DFT results

According to DFT-r2SCAN, the point defect Ni_{Co} (next to 12 Co) in Co3Zn (P-6m2, no. 187) (doped with 8.33% nickel) has a near-Fermi-level density of states (DOS, window half-width ≈ 0.4 eV) of 0.740 states/eV per atom, a spin polarization near the Fermi level of -64.96 %, a total spin magnetic moment of the cell of 19.61 μB and a maximum spin magnetic moment on a single atom of 1.923 μB. According to MS-PBEl, Li2Tl (Cmcm, no. 63) has a near-Fermi-level density of states (DOS, window half-width ≈ 0.4 eV) of 0.287 states/eV per atom. According to DFT-r2SCAN, the point defect Sn_{Si} in Y2Pd5Si2 (P4/mmm, no. 123) (1/8 substitution) has a near-Fermi-level density of states (DOS, window half-width ≈ 0.4 eV) of 0.330 states/eV per atom. According to DFT-HSE06, the neutral point defect Vac_{Sc} in Sc3O (P6322, no. 182) (24-atom supercell) has a near-Fermi-level density of states (DOS, window half-width ≈ 0.4 eV) of 0.786 states/eV per atom.